Simulation summary

monoclinic CuCdInS3 (No. 8) | PET-OMAD-S (machine-learned potential) | lowest optical phonon frequency at Γ (imaginary shown as negative) 52.11 cm⁻¹ | mean linear thermal expansivity at 300 K 5.664 10⁻⁶/K | macroscopic Grüneisen parameter at 300 K 0.660 | constant-pressure heat capacity (Cp) at 300 K 138.48 J/(mol K) | entropy at 298.15 K 210.60 J/(mol K)